First-principles data

r²SCAN gives Ca2Rh4AlSi3 [P-4m2] a states at the Fermi level per eV per atom of its element (Ca 3d) of 0.32, a states at the Fermi level per eV per atom of its element (Rh 4d) of 0.37, a states at the Fermi level per eV per atom of its element (Al 3p) of 0.41 and a states at the Fermi level per eV per atom of its element (Si 3p) of 0.36.

LDA gives Ag2SiS3(100) [Cmc21] (17.1 Å thin film) a surface ionization energy of 5.89 eV.